When Na3NpZr2S6 in C2/m is calculated with r²SCAN, the occupation n_6d per Np atom is 2.3, the occupation n_5f per Np atom is 4.1, the DOS-weighted average of E − E_F over occupied Np 5f states is -1.48 eV, the occupation n_4d per Zr atom is 2.8, the occupation n_3p per S atom is 4.8 and the DOS-weighted average of E − E_F over occupied S 3p states is -4.39 eV.

When BaLaNiNbO6 in P1 is calculated with r2SCAN+U, the occupation n_3d per Ni atom is 8.2, the band center ε_3d − E_VBM of occupied Ni states is -2.37 eV, the occupation n_4d per Nb atom is 2.6, the band center ε_4d − E_VBM of occupied Nb states is -3.57 eV, the occupation n_2p per O atom is 5.0 and the band center ε_2p − E_VBM of occupied O states is -2.11 eV.

When PdF4 in Cmce is calculated with r2SCAN+rVV10, the occupation n_4d per Pd atom is 7.6, the DOS-weighted average of E − E_F over occupied Pd 4d states is -4.11 eV, the occupation n_2p per F atom is 5.4 and the DOS-weighted average of E − E_F over occupied F 2p states is -3.33 eV.

We ran r2SCAN+U on MgFe2SnO6 in R3 and found that its occupation n_3d per Fe atom is 5.7, its band center ε_3d − E_VBM of occupied Fe states is -5.47 eV, its occupation n_5s per Sn atom is 0.6, its band center ε_5s − E_VBM of occupied Sn states is -6.48 eV, its occupation n_5p per Sn atom is 0.9 and its band center ε_5p − E_VBM of occupied Sn states is -4.09 eV.

We ran r²SCAN on Ag3In(AsO4)2 in C2/m and found that its occupation n_4s per As atom is 0.5, its band center ε_4s − E_VBM of occupied As states is -9.54 eV, its occupation n_4p per As atom is 1.2, its band center ε_4p − E_VBM of occupied As states is -5.86 eV, its occupation n_2p per O atom is 5.0 and its band center ε_2p − E_VBM of occupied O states is -3.67 eV.

When Zn7Al in I4/mmm is calculated with r²SCAN, the occupation n_3d per Zn atom is 10, the DOS-weighted average of E − E_F over occupied Zn 3d states is -7.91 eV, the occupation n_3p per Al atom is 3.3 and the DOS-weighted average of E − E_F over occupied Al 3p states is -4.25 eV.

When Pb3Cu2I8 in C2/m is calculated with r2SCAN+rVV10, the occupation n_6s per Pb atom is 2.0, the band center ε_6s − E_VBM of occupied Pb states is -7.45 eV, the occupation n_6p per Pb atom is 1.6, the occupation n_3d per Cu atom is 9.8, the band center ε_3d − E_VBM of occupied Cu states is -1.08 eV and the occupation n_5p per I atom is 5.3.

We ran r2SCAN+U on Ca3Fe2Ga2O10 in Pc and found that its occupation n_3d per Fe atom is 5.6, its band center ε_3d − E_VBM of occupied Fe states is -5.56 eV, its occupation n_4s per Ga atom is 0.5, its band center ε_4s − E_VBM of occupied Ga states is -5.78 eV, its occupation n_4p per Ga atom is 0.8 and its band center ε_4p − E_VBM of occupied Ga states is -3.50 eV.

We ran r2SCAN+rVV10 on Cs3Y2USe6 in C2/m and found that its occupation n_5p per Cs atom is 6.0, its band center ε_5p − E_VBM of occupied Cs states is -10.15 eV, its occupation n_4d per Y atom is 1.7, its occupation n_6d per U atom is 1.9, its occupation n_5f per U atom is 3.2 and its band center ε_5f − E_VBM of occupied U states is -0.15 eV.

We ran r²SCAN on La3AgSn in C2/m and found that its occupation n_5s per Sn atom is 1.4, its DOS-weighted average of E − E_F over occupied Sn 5s states is -7.14 eV, its occupation n_5p per Sn atom is 2.8 and its DOS-weighted average of E − E_F over occupied Sn 5p states is -1.86 eV.

We ran r²SCAN on La2H5 in I41/amd and found that its occupation n_5d per La atom is 1.9, its DOS-weighted average of E − E_F over occupied La 5d states is -3.95 eV, its occupation n_4f per La atom is 0.2, its DOS-weighted average of E − E_F over occupied La 4f states is -3.29 eV, its occupation n_1s per H atom is 1.1 and its DOS-weighted average of E − E_F over occupied H 1s states is -4.55 eV.

We ran r2SCAN+rVV10 on RbKHg2Br6 in R3 and found that its occupation n_4p per Br atom is 5.6 and its band center ε_4p − E_VBM of occupied Br states is -1.70 eV.

When Mn3O4(OH)2 in C2/m is calculated with r2SCAN+U, the occupation n_3d per Mn atom is 4.9, the band center ε_3d − E_VBM of occupied Mn states is -3.91 eV, the occupation n_2p per O atom is 5.0, the band center ε_2p − E_VBM of occupied O states is -3.83 eV, the occupation n_1s per H atom is 0.3 and the band center ε_1s − E_VBM of occupied H states is -7.33 eV.

When Mg6Rh5 in Immm is calculated with r²SCAN, the occupation n_4d per Rh atom is 8.9 and the DOS-weighted average of E − E_F over occupied Rh 4d states is -1.75 eV.

We ran r2SCAN+U on CrNbF6 in P-1 and found that its occupation n_3d per Cr atom is 4.2, its band center ε_3d − E_VBM of occupied Cr states is -1.98 eV, its occupation n_4d per Nb atom is 2.5, its band center ε_4d − E_VBM of occupied Nb states is -5.43 eV, its occupation n_2p per F atom is 5.6 and its band center ε_2p − E_VBM of occupied F states is -6.65 eV.

When PbZnCl4 in I41/amd is calculated with r2SCAN+rVV10, the occupation n_6s per Pb atom is 2.0, the band center ε_6s − E_VBM of occupied Pb states is -5.70 eV, the occupation n_6p per Pb atom is 1.2, the occupation n_3d per Zn atom is 10, the band center ε_3d − E_VBM of occupied Zn states is -5.08 eV and the occupation n_3p per Cl atom is 5.6.

We ran r²SCAN on BaPd2S4 in P21/m and found that its occupation n_5p per Ba atom is 6.0, its band center ε_5p − E_VBM of occupied Ba states is -12.59 eV, its occupation n_4d per Pd atom is 8.9, its band center ε_4d − E_VBM of occupied Pd states is -2.49 eV, its occupation n_3p per S atom is 4.6 and its band center ε_3p − E_VBM of occupied S states is -3.07 eV.

We ran r2SCAN+rVV10 on C8H9CoNO6 in P-1 and found that its occupation n_2p per N atom is 4.0, its band center ε_2p − E_VBM of occupied N states is -6.52 eV, its occupation n_1s per H atom is 0.5, its band center ε_1s − E_VBM of occupied H states is -7.62 eV, its occupation n_3d per Co atom is 7.2 and its band center ε_3d − E_VBM of occupied Co states is -1.73 eV.

We ran r2SCAN+rVV10 on YPuBr6 in C2 and found that its occupation n_4d per Y atom is 1.6, its occupation n_6d per Pu atom is 1.9, its occupation n_5f per Pu atom is 5.3, its band center ε_5f − E_VBM of occupied Pu states is -0.56 eV, its occupation n_4p per Br atom is 5.3 and its band center ε_4p − E_VBM of occupied Br states is -2.79 eV.

We ran r²SCAN on La8In3Sn in Pmmn and found that its occupation n_5p per In atom is 2.2, its DOS-weighted average of E − E_F over occupied In 5p states is -1.13 eV, its occupation n_5s per Sn atom is 1.4, its DOS-weighted average of E − E_F over occupied Sn 5s states is -7.01 eV, its occupation n_5p per Sn atom is 2.9 and its DOS-weighted average of E − E_F over occupied Sn 5p states is -1.73 eV.

When ErCu3Fe4O12 in Im-3 is calculated with r2SCAN+U, the occupation n_5d per Er atom is 1.1, the band center ε_5d − E_VBM of occupied Er states is -3.25 eV, the occupation n_3d per Cu atom is 9.1, the band center ε_3d − E_VBM of occupied Cu states is -3.97 eV, the occupation n_3d per Fe atom is 5.6 and the band center ε_3d − E_VBM of occupied Fe states is -5.52 eV.

We ran r²SCAN on MgAu6In in I4/mmm and found that its occupation n_5d per Au atom is 9.7, its DOS-weighted average of E − E_F over occupied Au 5d states is -4.61 eV, its occupation n_5s per In atom is 1.3, its DOS-weighted average of E − E_F over occupied In 5s states is -6.39 eV, its occupation n_5p per In atom is 2.6 and its DOS-weighted average of E − E_F over occupied In 5p states is -4.16 eV.

When Fr5CuSb2 in R-3m is calculated with r2SCAN+rVV10, the occupation n_3d per Cu atom is 9.8, the band center ε_3d − E_VBM of occupied Cu states is -1.93 eV, the occupation n_5s per Sb atom is 1.8, the band center ε_5s − E_VBM of occupied Sb states is -7.88 eV, the occupation n_5p per Sb atom is 4.7 and the band center ε_5p − E_VBM of occupied Sb states is -0.95 eV.

When TlPb2Cl5 in P21/c is calculated with r2SCAN+rVV10, the occupation n_6s per Tl atom is 2.0, the band center ε_6s − E_VBM of occupied Tl states is -2.93 eV, the occupation n_6p per Tl atom is 0.8, the occupation n_6s per Pb atom is 2.0, the band center ε_6s − E_VBM of occupied Pb states is -5.92 eV and the occupation n_6p per Pb atom is 1.2.